Calculated properties

Formula & Space group & Case & Functional & N(E) within ~0.2 eV of E$_F$ [states/eV per atom] \\
\hline
Nb$_3$Zn$_2$ & I4/mmm & on the lattice of Nb3Au2 & r²SCAN & 0.755 \\